Calculations on La2Ni2Sn3 (Cmcm) with r2SCAN meta-GGA yield a calculated band gap of 0.00 eV.
With DFT-LDA, we obtain for Sc2AlN3 (Pmmm) a calculated band gap of 0.22 eV.
With r2SCAN meta-GGA, we obtain for BaRhPdIn2 (P4/nmm) a calculated band gap of 0.00 eV.
With HSE06 hybrid DFT, we obtain for pyroxene-type BiGaO3 (ε_biax = -0.75% in the (010) plane) a calculated band gap of 3.14 eV.
Calculations on Ga4SnSb2Te (Fmm2) with HSE06 hybrid DFT yield a calculated band gap of 0.36 eV.
With HSE06 hybrid DFT, we obtain for HoHSe (P-6m2) (remark: 4f levels left out) a calculated band gap of 2.24 eV.
Calculations on TaPt3Se8 (C2/m) (at p = 8 GPa) with HSE06+D3(BJ) yield a calculated band gap of 0.00 eV.
Calculations on the (010) surface of NbWMo4 (Cmm2) (6.7 Å film) with HSE06 hybrid DFT yield a calculated band gap of 0.00 eV.